Calculated properties

formula, space group, functional, remark, result
Ge3N4, I-43d, DFT-r2SCAN, signs depend on the cell's orientation, Pockels coefficient (r41) -1.07 pm/V
SiO2, I-42d, DFT-r2SCAN, signs depend on the cell's orientation, Pockels coefficient (r41) -0.52 pm/V; Pockels coefficient (r63) -0.47 pm/V
mercury zinc sulfide HgZnS2, Pna21, DFT-r2SCAN, signs depend on the cell's orientation, Pockels coefficient (r33) 7.22 pm/V; Pockels coefficient (r23) -4.72 pm/V; Pockels coefficient (r51) -3.28 pm/V; Pockels coefficient (r42) -3.22 pm/V; Pockels coefficient (r13) -2.67 pm/V